DFT results

HgHfN2 (R-3m)
functional: PBE0-1/3
volume of the unit cell (hexagonal axes, 12 atoms): 177.6 Å³

K2IClF2 (I4mm)
functional: PBEsol
conventional cell volume: 296.2 Å³
number of atoms in the cell: 12

K4UO2(PO4)2 (P4_2/nmc)
functional: r²SCAN
cell volume V: 564.1 Å³
number of formula units Z: 2
volume per atom: 16.59 Å³

Hf3Sb (I-4)
functional: r²SCAN
unit cell volume (Z = 8): 710.7 Å³

Sc2GaAlN4 (P4mm)
functional: PBEsol
unit cell volume (8 atoms): 81.25 Å³

orthorhombic perovskite strontium zirconium oxide (Pnma)
functional: PBEsol
volume of the unit cell (Z = 4): 273.2 Å³

C10H4Br2N4S4 (P2_1/c)
functional: rVV10
unit cell volume: 717.3 Å³
number of formula units Z: 2
volume per atom: 14.94 Å³

Ga4SeTe5 (R-3m)
functional: rev-vdW-DF2
unit cell volume (hexagonal axes): 776.1 Å³
number of atoms in the cell: 30

SnCSi2O8 (P3m1)
functional: SevenNet-l3i5 (machine-learned potential)
volume of the unit cell: 213.3 Å³
number of formula units Z: 1

Ru4Sn3Si (R3)
functional: PBE
unit cell volume (hexagonal axes): 398.4 Å³
number of atoms in the cell: 24
volume per atom: 16.60 Å³

CaIn4As2 (C2/m)
functional: PET-OMat-S (machine-learned potential)
cell volume: 368.6 Å³
number of atoms in the cell: 14
volume per atom: 26.33 Å³

Nb6MoPd (I4/mmm)
functional: MACE-MPA-0 (machine-learned potential)
cell volume (Z = 2): 278.6 Å³
volume per atom: 17.41 Å³

HfCo3B2 (P6/mmm)
functional: r2SCAN+rVV10
cell volume V (Z = 1): 59.76 Å³

CoCu (P63/mmc)
functional: PET-OMat-S (machine-learned potential)
cell volume V: 45.29 Å³
number of formula units Z: 2

BaCaFe (P21/m)
functional: PET-OMat-S (machine-learned potential)
unit cell volume: 219.0 Å³
number of formula units Z: 2

Ti2Rh (I4/mmm)
functional: PBE
unit cell volume: 92.64 Å³
number of atoms in the cell: 6

ZnMoN2 (P6_3/mmc)
functional: PBEsol
cell volume V: 77.17 Å³
number of atoms in the cell: 8

CdMgO2 (R-3m)
functional: PBEsol
unit cell volume (hexagonal axes): 133.8 Å³
number of formula units Z: 3

U4Ir7Si6 (Im-3m)
functional: r²SCAN
cell volume: 574.6 Å³
number of formula units Z: 2

MoVW2 (F-43m)
functional: HSE06
unit-cell volume (Z = 4): 240.2 Å³

Fe3Al2Si4 (Cmcm)
functional: r2SCAN+D4
unit cell volume: 434.5 Å³
number of atoms in the cell: 36

NiAl3 (R-3m)
functional: PET-OMAD-S (machine-learned potential)
cell volume (hexagonal axes): 169.8 Å³
number of formula units Z: 3

TiV2O3 (P4/mmm)
functional: r²SCAN
conventional cell volume: 62.28 Å³
number of atoms in the cell: 6

Ba2PdCu (R3m)
functional: r²SCAN
unit cell volume (hexagonal axes): 445.1 Å³
number of atoms in the cell: 12

Li4CuAlS4 (P2_1)
functional: PBE
unit cell volume (20 atoms): 330.6 Å³
volume per atom: 16.53 Å³

C22H13ClN2 (P-1)
functional: r2SCAN+rVV10
volume of the conventional unit cell: 779.0 Å³
number of atoms in the cell: 76

S (sulphur) (C222_1)
functional: PET-MAD-S 1.6+D3(BJ) (machine-learned potential)
unit-cell volume (8 atoms): 197.8 Å³

Ti6N (P-31m)
functional: HSE06
unit cell volume (7 atoms): 106.2 Å³

BaGa3Al (I4mm)
functional: MS2
unit cell volume: 224.8 Å³
number of formula units Z: 2
volume per atom: 22.48 Å³

Ga2Al2N3Sb (Cm)
functional: r²SCAN
unit cell volume (Z = 2): 268.0 Å³
volume per atom: 16.75 Å³

Zn3H2Br4 (Fdd2)
functional: HSE06
unit cell volume (Z = 8): 1932 Å³
volume per atom: 26.83 Å³

SbAs7Cl20 (P1)
functional: rev-vdW-DF2
unit cell volume (Z = 1): 858.2 Å³